Calculated properties

CdBeTe2 in Cm by r2SCAN → refractive indices for light polarised (along b) 2.682, refractive indices for light polarised (at θ = 84° from z and φ = 0° from x) 2.684, refractive indices for light polarised (at θ = 6° from z and φ = 180° from x) 2.766